According to DFT-r2SCAN, Mg3BiN [Pm-3m] has a heat capacity C_v at 50 K of 23.5 J/(mol K), a heat capacity C_v at 100 K of 58.0 J/(mol K), a heat capacity C_v at 200 K of 95.5 J/(mol K), a heat capacity C_v at 298 K of 109.5 J/(mol K), a heat capacity C_v at 600 K of 120.5 J/(mol K) and a heat capacity C_v at 1000 K of 123.0 J/(mol K).
According to DFT-r2SCAN, monoclinic Ni8SiAs2 [#12] has an energy above hull (E_hull) of 36 meV per atom, an E_coh per atom of 4.59 eV atom⁻¹, an electronic density of states at the Fermi level N(E_F) of 0.56 per eV per atom, a γ_bare of 14.5 mJ/(mol K²) and a mass per unit volume of 8.57 g/cc.
According to DFT-r2SCAN, orthorhombic Nb12Ga3Sn intermetallic [#47] has an energy above hull (E_hull) of 40 meV per atom, an E_coh per atom of 5.79 eV atom⁻¹, an electronic density of states at the Fermi level N(E_F) of 1.34 per eV per atom, a γ_bare of 50.7 mJ/(mol K²), a mass per unit volume of 8.52 g/cc and a DFT+SOC formation energy of -0.228 eV atom⁻¹.
At the DFT-r2SCAN level, trigonal Ba6RhPtAu intermetallic [#163] shows an energy above hull (E_hull) of 10 meV per atom, an E_coh per atom of 3.48 eV atom⁻¹, an electronic density of states at the Fermi level N(E_F) of 0.57 per eV per atom, a γ_bare of 12.15 mJ/(mol K²), a mass per unit volume of 5.48 g/cc and a DFT+SOC formation energy of -0.486 eV atom⁻¹.